DFT results

| crystal | symmetry | system | functional | remark | E_mig for 3D diffusion [eV] |
|---|---|---|---|---|---|
| tetragonal O3SrTi | I4/mcm | La_i migration, q=+3 | HSE06 hybrid DFT | In r2SCAN a form with the displaced host atom further from the guest, or the host further rearranged, lies up to 0.8 eV below the lowest compact form | 1.69 |